{"formula": "InPd4Zn2Zr", "sg": "P4/mmm", "xc": "r2SCAN", "resistivity times mean free path along worst axis [×10⁻¹⁶ Ω m²]": 17.7}
{"formula": "HgLaO8Tc2", "sg": "P-3m1", "xc": "r2SCAN+rVV10", "resistivity times mean free path along worst axis [×10⁻¹⁶ Ω m²]": 113, "spin polarisation of current [%]": 100}
{"formula": "Au2Ge2La5", "sg": "Cmce", "xc": "r2SCAN", "resistivity times mean free path along worst axis [×10⁻¹⁶ Ω m²]": 41.5}
{"formula": "As2MnZr6", "sg": "P-62m", "xc": "r2SCAN", "resistivity times mean free path along worst axis [×10⁻¹⁶ Ω m²]": 47.1}
{"formula": "CeNa5O5", "sg": "C2/m", "xc": "r2SCAN", "resistivity times mean free path along worst axis [×10⁻¹⁶ Ω m²]": 72.7, "spin polarisation of current [%]": -99}
{"formula": "Se6Sn3Tl2", "sg": "C2/m", "xc": "r2SCAN+rVV10", "resistivity times mean free path along worst axis [×10⁻¹⁶ Ω m²]": 42.2}
{"formula": "Sc3NSe", "sg": "Cmcm", "xc": "r2SCAN", "resistivity times mean free path along worst axis [×10⁻¹⁶ Ω m²]": 21.2}
{"formula": "Ag3AlGa4La2", "sg": "P-4m2", "xc": "r2SCAN", "resistivity times mean free path along worst axis [×10⁻¹⁶ Ω m²]": 27.6}
{"formula": "BCaIr2Zn2", "sg": "P4/mmm", "xc": "r2SCAN", "resistivity times mean free path along worst axis [×10⁻¹⁶ Ω m²]": 18.6}
{"formula": "P4Sc3Y", "sg": "Cmmm", "xc": "r2SCAN", "resistivity times mean free path along worst axis [×10⁻¹⁶ Ω m²]": 69.3}
{"formula": "CuMnS4Sb", "sg": "Imma", "xc": "r2SCAN", "resistivity times mean free path along worst axis [×10⁻¹⁶ Ω m²]": 40.0, "spin polarisation of current [%]": -15}
{"formula": "Cd3Li13", "sg": "Amm2", "xc": "r2SCAN", "resistivity times mean free path along worst axis [×10⁻¹⁶ Ω m²]": 16.0}
{"formula": "Au3Ca3Ge", "sg": "C2/m", "xc": "r2SCAN", "resistivity times mean free path along worst axis [×10⁻¹⁶ Ω m²]": 69.1}
{"formula": "Mg2SnZn3", "sg": "P6_3/mmc", "xc": "r2SCAN", "resistivity times mean free path along worst axis [×10⁻¹⁶ Ω m²]": 21.1}
{"formula": "BiMg3Pd4", "sg": "R-3m", "xc": "r2SCAN", "resistivity times mean free path along worst axis [×10⁻¹⁶ Ω m²]": 20.5}
{"formula": "BiMg3Zn", "sg": "P2_1/m", "xc": "r2SCAN", "resistivity times mean free path along worst axis [×10⁻¹⁶ Ω m²]": 32.1}
{"formula": "Al4Co5Hf", "sg": "P4/mmm", "xc": "r2SCAN", "resistivity times mean free path along worst axis [×10⁻¹⁶ Ω m²]": 29.5}
{"formula": "Cu3SiY2", "sg": "Pmm2", "xc": "r2SCAN", "resistivity times mean free path along worst axis [×10⁻¹⁶ Ω m²]": 14.9}
{"formula": "MnRu6V5", "sg": "Cmmm", "xc": "r2SCAN", "resistivity times mean free path along worst axis [×10⁻¹⁶ Ω m²]": 14.2, "spin polarisation of current [%]": -17}